Computed values

Q: What does r2SCAN+rVV10 shifted to the HSE06 gap give for C15H20Cl2NRh in P21/m?
A: The zero-frequency electronic refractive index is 1.81, the ε_inf is 3.27, the real refractive index (589 nm) is 1.86, the long-wavelength refractive-index anisotropy is 0.064, the birefringence (λ = 589 nm) is 0.079 and the reciprocal dispersive power is 22.

Task: estimate the r2SCAN+U shifted to the HSE06 gap result for MgNiF5 in C2/c, no. 15.
Answer: zero-frequency electronic refractive index 1.57, ε_inf 2.48, real refractive index (589 nm) 1.60, long-wavelength refractive-index anisotropy 0.145, birefringence (λ = 589 nm) 0.167 and reciprocal dispersive power 24

Q: What does r2SCAN shifted to the HSE06 gap give for AgCdRhCl6 in P-31c, no. 163?
A: The zero-frequency electronic refractive index is 2.11, the ε_inf is 4.46, the real refractive index (589 nm) is 2.23, the long-wavelength refractive-index anisotropy is 0.010, the birefringence (λ = 589 nm) is 0.002 and the reciprocal dispersive power is 10.

Task: estimate the r2SCAN+rVV10 shifted to the HSE06 gap result for K4Tb3YS8 in R-3m, no. 166.
Answer: zero-frequency electronic refractive index 2.16, ε_inf 4.67, real refractive index (589 nm) 2.26, long-wavelength refractive-index anisotropy 0.104, birefringence (λ = 589 nm) 0.131 and reciprocal dispersive power 15

Task: estimate the r2SCAN+rVV10 shifted to the HSE06 gap result for Sr2BiI in R-3m, no. 166.
Answer: zero-frequency electronic refractive index 2.58, ε_inf 6.65, real refractive index (589 nm) 3.07, long-wavelength refractive-index anisotropy 0.050, birefringence (λ = 589 nm) 0.044 and direct absorption edge (α = 1 μm⁻¹) 1.68 eV

Q: What does r2SCAN+rVV10 shifted to the HSE06 gap give for Cs3Sb2Br6Cl3 in P-3m1, no. 164?
A: The zero-frequency electronic refractive index is 2.11, the ε_inf is 4.46, the real refractive index (589 nm) is 2.30, the long-wavelength refractive-index anisotropy is 0.020, the birefringence (λ = 589 nm) is 0.022 and the direct absorption edge (α = 1 μm⁻¹) is 2.60 eV.

Task: estimate the r2SCAN shifted to the HSE06 gap result for β-Zr2N2S.
Answer: zero-frequency electronic refractive index 2.82, ε_inf 7.93, real refractive index (589 nm) 2.98, long-wavelength refractive-index anisotropy 0.012, birefringence (λ = 589 nm) 0.024 and direct absorption edge (α = 1 μm⁻¹) 3.32 eV

Task: estimate the r2SCAN+rVV10 shifted to the HSE06 gap result for Ba5Sn2Te2 in Cmce, no. 64.
Answer: zero-frequency electronic refractive index 3.27, ε_inf 10.7, real refractive index (589 nm) 3.47, long-wavelength refractive-index anisotropy 0.249, birefringence (λ = 589 nm) 0.236 and direct absorption edge (α = 1 μm⁻¹) 0.85 eV

Task: estimate the r2SCAN+rVV10 shifted to the HSE06 gap result for RbKCeBr6 in P-31c, no. 163.
Answer: zero-frequency electronic refractive index 1.77, ε_inf 3.13, real refractive index (589 nm) 1.87, long-wavelength refractive-index anisotropy 0.001, birefringence (λ = 589 nm) 0.005 and direct absorption edge (α = 1 μm⁻¹) 2.81 eV

Q: What does r2SCAN+U shifted to the HSE06 gap give for MnOF in R-3m, no. 166?
A: The zero-frequency electronic refractive index is 2.19, the ε_inf is 4.80, the real refractive index (589 nm) is 2.49, the long-wavelength refractive-index anisotropy is 0.158, the birefringence (λ = 589 nm) is 0.140 and the direct absorption edge (α = 1 μm⁻¹) is 2.32 eV.

Q: What does r2SCAN+U shifted to the HSE06 gap give for ZnMnF4 in C2/c, no. 15?
A: The zero-frequency electronic refractive index is 1.53, the ε_inf is 2.35, the real refractive index (589 nm) is 1.55, the long-wavelength refractive-index anisotropy is 0.014, the birefringence (λ = 589 nm) is 0.014 and the reciprocal dispersive power is 72.

Task: estimate the r2SCAN shifted to the HSE06 gap result for BiGaWO6 in P-31c, no. 163.
Answer: zero-frequency electronic refractive index 2.37, ε_inf 5.59, real refractive index (589 nm) 2.50, long-wavelength refractive-index anisotropy 0.020, birefringence (λ = 589 nm) 0.047 and reciprocal dispersive power 13

Task: estimate the r2SCAN+rVV10 shifted to the HSE06 gap result for Cs3SrPb2Cl9 in P-3m1, no. 164.
Answer: zero-frequency electronic refractive index 1.78, ε_inf 3.16, real refractive index (589 nm) 1.83, long-wavelength refractive-index anisotropy 0.001, birefringence (λ = 589 nm) 0.001 and reciprocal dispersive power 23

Task: estimate the r2SCAN shifted to the HSE06 gap result for Sr2BiCmO6 in P21/c.
Answer: zero-frequency electronic refractive index 2.14, ε_inf 4.56, real refractive index (589 nm) 2.29, long-wavelength refractive-index anisotropy 0.027, birefringence (λ = 589 nm) 0.037 and direct absorption edge (α = 1 μm⁻¹) 2.80 eV

Q: What does r2SCAN+rVV10 shifted to the HSE06 gap give for C26H28CoF2N4O10 in P-1, no. 2?
A: The zero-frequency electronic refractive index is 1.66, the ε_inf is 2.76, the real refractive index (589 nm) is 1.69, the long-wavelength refractive-index anisotropy is 0.284, the birefringence (λ = 589 nm) is 0.305 and the reciprocal dispersive power is 41.

Task: estimate the r2SCAN shifted to the HSE06 gap result for double perovskite Ba2CdReO6.
Answer: zero-frequency electronic refractive index 2.88, ε_inf 8.28, direct absorption edge (α = 1 μm⁻¹) 1.41 eV, calculated absorption onset energy minus bandgap 0.03 eV, direct absorption edge (α = 10 μm⁻¹) 1.41 eV and maximum theoretical PV efficiency for a 0.5-micrometer-thick absorber (direct absorption only) 20.0 %